Calculated properties

crystal	space group	functional	result
SnGeO₄	C2/m, No. 12	r2SCAN	unit cell volume 315.8 Å³; number of formula units Z 4
CaSr₃O₄	Pm3̄m, No. 221	rSCAN	unit cell volume 131.2 Å³; number of formula units Z 1
Ga₄C	R3̄m, No. 166	LDA	unit cell volume (hexagonal axes, Z = 3) 220.7 Å³
La₃SbO₇	Cmcm, No. 63	HSE06	unit cell volume (Z = 4) 658.2 Å³
Bi₃IrBa	Pmn2₁, No. 31	r2SCAN+rVV10	unit cell volume 299.6 Å³; number of atoms in the cell 10
BaSr4In	P4/mmm	r2SCAN	unit cell volume 300.7 Å³; number of atoms in the cell 6
Ag₂AlTi	Cmcm, No. 63	r2SCAN	unit cell volume 265.4 Å³; number of formula units Z 4; volume per atom 16.59 Å³
Zn₂P	C2/m, No. 12	r2SCAN	unit cell volume (12 atoms) 191.0 Å³
SnHg₂S₃	P3̄m1, No. 164	PBEsol	unit cell volume (Z = 1) 126.9 Å³
BiScO₂Te	I4mm, No. 107	PBEsol	unit cell volume (10 atoms) 178.3 Å³
antifluorite K₂O	-	r2SCAN+rVV10	unit cell volume (Z = 4) 252.8 Å³; volume per atom 21.07 Å³
VTaO4	Pmn21	LDA	unit cell volume (Z = 2) 126.2 Å³
Sn₂Ni₃Li₃	R3m, No. 160	r2SCAN	unit cell volume (hexagonal axes, 24 atoms) 327.6 Å³; volume per atom 13.65 Å³
ZnTiWO6	P21	r2SCAN	unit cell volume (Z = 2) 219.2 Å³
Cu₄NaSeS₃	P3m1, No. 156	PBEsol	unit cell volume 152.6 Å³; number of formula units Z 1
NbScBa₂O₆	P4/mmm, No. 123	r2SCAN	unit cell volume (10 atoms) 140.4 Å³